Calculations on trigonal BiPtSbO₆ in P-31c, trigonal with DFT (r2SCAN) yield a highest phonon frequency of 675 cm-1, a mean phonon frequency of 359 cm-1, a Debye temperature of the mean phonon frequency of 688 K, a widest phonon gap of 134 cm-1, a zero point energy of 66.7 meV/atom and an isochoric specific heat at 298 K of 0.273 J/(g K).
With HSE06 + SOC, we obtain for hole transport in monoclinic YAgMgTe₃ in P2₁/m, monoclinic a highest power factor over relaxation time (300 K) of 4.5 ×10¹⁰ W/(m K² s), a highest power factor over relaxation time (600 K) of 13 ×10¹⁰ W/(m K² s) and a highest power factor over relaxation time (900 K) of 22 ×10¹⁰ W/(m K² s).
With hybrid DFT (HSE06), we obtain for triclinic Ag₂CdSnS₂Se₂ in P1, triclinic a calculated band gap of 0.59 eV.
Calculations on trigonal YBiMoO₆ in P-31c, trigonal with DFT (r2SCAN) yield a calculated least direct gap of 1.74 eV and a calculated band gap with spin-orbit coupling of 1.07 eV.
Calculations on TaNbAs4 in Cm (-1.5% uniaxial strain along [001]) with DFT (r2SCAN) yield a lowest optical phonon at the zone centre (negative if imaginary) of 133.5 cm⁻¹.
Calculations on MgMnAu6 in C2/m with DFT (r2SCAN) yield a mean Bader basin volume (Mg) of 5.6 Å³, a mean Bader basin volume (Mn) of 11.2 Å³ and a mean Bader basin volume (Au) of 20.0 Å³.
Calculations on 1T-titanium disulfide with GFN1-xTB (tight binding) (remark: doubtful: it relaxed to a cell whose proportions differ from the given one's by over 8%) yield a lowest optical phonon at the zone centre (negative if imaginary) of 223.1 cm⁻¹.
With DFT (r2SCAN), we obtain for hexagonal Hf₃Pd₂Zn₃ in P-62m, hexagonal a formation energy of -0.39 eV per atom.
In the lab, As2S2Se (amorphous) shows an optical gap of 1.79 eV (298 K, glass; edge at 15% transmission, 0.178 cm thick (absorption about 8 cm-1), optical transmission). Calculations on rhombohedral As₂S₂Se in R-3m, rhombohedral with r2SCAN+D3(BJ) yield a calculated band gap of 0.90 eV.
With HSE06+D3, we obtain for monoclinic Mg₇Ga₈SnSe₁₂S₈ in Pc, monoclinic a net magnetic moment of 0.00 μB per atom.
With DFT (r2SCAN), we obtain for tetragonal Ti₅NbSn₂ in P-4m2, tetragonal a mean Bader basin volume (Ti) of 13.9 Å³, a mean Bader basin volume (Nb) of 21.5 Å³ and a mean Bader basin volume (Sn) of 27.5 Å³.
Calculations on hexagonal Mg₁₄MnGa in P-6m2, hexagonal with DFT-LDA yield a density of states within about 0.4 eV of the Fermi level of 0.478 states/eV per atom, a spin polarisation near the Fermi level of -25.09 % and a largest spin moment on one atom of 3.501 μB.
Calculations on tetragonal Ag₂ZnAl₃ in P4/mmm, tetragonal with DFT (r2SCAN) yield a unscreened plasma energy of free electrons of 8.36 eV, a least unscreened plasma energy over polarisations of 7.56 eV, a lowest plasmon of 14.01 eV, a plasmonic quality −ε1/ε2 at 633 nm of 1.4, a sunlight absorbed by an opaque piece of 16 % and a daylight through a 10 nm film of 18 %.
Calculations on cubic Y₃BBi in Pm-3m, cubic with r2SCAN+rVV10 yield an electrons per atom (filled shells, Bi 6p) of 3.8 and a band centre from the Fermi level (filled shells, Bi 6p) of -3.24 eV.
Calculations on hexagonal ScIr₃B₄ in P6₃/m, hexagonal with r2SCAN + SOC (remark: The undoped crystal's own electrons and holes change the coefficient by 10 μV/K or more up to 10²¹ per cm³ at 300 K, up to 10²¹ at 600 K and up to 10²¹ at 900 K, and the second set's often at heavier doping and lower temperature too. Those values hang on the overlap, and on giving electrons and holes the same relaxation time. r2SCAN can close a real gap. HSE06 gives these bands no gap) yield a undoped Seebeck coefficient (a, 300 K) of 36 μV/K, a undoped Seebeck coefficient (a, 600 K) of 41 μV/K, a undoped Seebeck coefficient (a, 900 K) of 31 μV/K, a undoped Seebeck coefficient (c, 300 K) of 18 μV/K, a undoped Seebeck coefficient (c, 600 K) of 11 μV/K and a undoped Seebeck coefficient (c, 900 K) of -5 μV/K.
With DFT (r2SCAN), we obtain for hexagonal CoAl₆Si₂ in P-62m, hexagonal an interband ε2 (3 eV) of 39 and an interband ε2 (5 eV) of 6.3.
Calculations on triclinic MnSb₄O₁₂ in P1, triclinic with r2SCAN+U, at 300 K with vibrations yield a volume at 300 K with vibrations by r2SCAN+U of 11.92 Å³ per atom.
With r2SCAN shifted to the HSE06 gap, we obtain for Ruddlesden–Popper Ho₂Ti₂O₅S₂ (remark: 4f levels left out) a calculated onset above band gap of 0.91 eV, an onset of direct absorption at 10 per μm of 3.54 eV, a direct absorption at 589 nm of 0.050 per μm and an efficiency of an ideal solar cell 0.5 μm thick by direct absorption of 6.5 %.
Calculations on tetragonal Hf₄Fe₃Ru in P4/mmm, tetragonal with DFT (r2SCAN) yield an electrons per atom (filled shells, Hf 5d) of 3.1, a band centre from the Fermi level (filled shells, Hf 5d) of -2.40 eV, an electrons per atom (filled shells, Fe 3d) of 6.9, a band centre from the Fermi level (filled shells, Fe 3d) of -1.52 eV, an electrons per atom (filled shells, Ru 4d) of 7.4 and a band centre from the Fermi level (filled shells, Ru 4d) of -2.68 eV.
With DFT (r2SCAN), we obtain for the XPS Sn 3d signal of orthorhombic Mn₂CoSn in Imm2, orthorhombic (reference: white tin, in space group 141) a binding energy from the Fermi level of 485.12 eV, a binding energy shift of 0.22 eV, an initial state part of the shift of 0.05 eV and a screening part of the shift of 0.17 eV.
Calculations on monoclinic AgRhF₆ in P2₁/c, monoclinic with DFT (r2SCAN) yield a magnetisation of 0.21 T.
With DFT (r2SCAN), we obtain for orthorhombic Ta₃Mo₁₃ in Amm2, orthorhombic a reflectance (450 nm) of 59 %, a reflectance (550 nm) of 58 %, a reflectance (633 nm) of 59 % and a reflectance (650 nm) of 60 %.
Calculations on tetragonal YGaGe in I4₁md, tetragonal with DFT (r2SCAN) yield a mean Bader basin volume (Y) of 16.9 Å³, a mean Bader basin volume (Ga) of 20.5 Å³ and a mean Bader basin volume (Ge) of 24.4 Å³.
Calculations on rhombohedral Ba₂MnPdO₆ in R-3m, rhombohedral with r2SCAN+U yield a Curie Weiss temperature of -17 K.
Calculations on WMoRh2 in Pmm2 with DFT (PBEsol) yield a lowest optical phonon at the zone centre (negative if imaginary) of 83.28 cm⁻¹, an electron-phonon coupling constant λ of 0.471 and an electrons' mean free path at 300 K of 6.919 nm.
With DFT (r2SCAN), we obtain for monoclinic Sc₂Hf₃TiN₆ in C2/m, monoclinic a daylight through a 10 nm film of 75 %, a width of hyperbolic range of 0.00 eV and a mean interband ε2 from 800 to 2500 nm of 35.
With r2SCAN+rVV10, we obtain for a (001) slab of tetragonal Zn₄In₂Te₅ in I4₁/amd, tetragonal a work function of 3.15 eV.
With a learned potential, harmonic, on a structure that the potential relaxed and DFT didn't, we obtain for K4(SeS)(CO3) in P3m1 a lowest optical phonon at Γ (negative if imaginary) by a learned potential of 52 cm⁻¹, a highest phonon at Γ without the LO shift by a learned potential of 1446 cm⁻¹, a lowest phonon among the waves that double the cell (negative if imaginary) by a learned potential of 27 cm⁻¹, a most imaginary phonon (negative, or 0 if there is none) by a learned potential of 0 cm⁻¹, a top of the phonon spectrum by a learned potential of 1504 cm⁻¹ and a mean phonon frequency by a learned potential of 320 cm⁻¹.
Calculations on Zr4NiPd in P4/mcc with DFT (r2SCAN) yield a quadrupole coupling size (Ni) of 7.25 MHz, a highest NQR line (Ni) of 3.63 MHz, a field gradient Vzz (Pd) of -8.04 ×10²¹ V/m², a field gradient's asymmetry (Pd) of 0.00, a quadrupole coupling size (Pd) of 128 MHz and a highest NQR line (Pd) of 38.5 MHz.
Calculations on rhombohedral HgIrF₆ in R-3, rhombohedral with r2SCAN shifted to the HSE06 gap yield a calculated onset above band gap of 0.10 eV, an onset of direct absorption at 10 per μm of 3.69 eV, a direct absorption at 589 nm of 1.2 per μm and an efficiency of an ideal solar cell 0.5 μm thick by direct absorption of 14.3 %.
Calculations on Mg3Zn2STe4 in R3m with DFT (r2SCAN) yield a mean electron effective mass of 0.24 electron masses.
With r2SCAN+rVV10, we obtain for the (010) surface of PbSi23Se48 in C2 a surface energy of 0.13 J/m².